Within r2SCAN, Ti4C3As in R-3m is found to have a unit cell volume (hexagonal axes) of 282.3 Å³ and a number of formula units Z of 3.
Within r2SCAN, orthorhombic Cs3RbAl4Cl16 in No. 31 is found to have a unit cell volume (48 atoms) of 1546 Å³.
Within PBE, hcp Mg is found to have a unit cell volume of 47.28 Å³ and a number of atoms in the cell of 2.
L12 AuCu3 in Pm-3m was studied in CHGNet 0.3.0 (machine-learned potential), where its unit cell volume equals 53.68 Å³ and its number of formula units Z equals 1.
θ-Al2Cu was studied in LDA, where its unit cell volume (Z = 4) equals 168.1 Å³.
rhombohedral SrMgAuAg in No. 160 was studied in MACE-MPA-0 (machine-learned potential), where its unit cell volume (hexagonal axes, 12 atoms) equals 313.5 Å³ and its volume per atom equals 26.13 Å³.
Hf2SiGeTe8 in Pmmm was studied in PET-OMat-S (machine-learned potential), where its unit cell volume equals 382.7 Å³ and its number of formula units Z equals 1.
orthorhombic PbZrO3 in No. 38 was studied in MACE-MPA-0 (machine-learned potential), where its unit cell volume equals 152.6 Å³ and its number of atoms in the cell equals 10.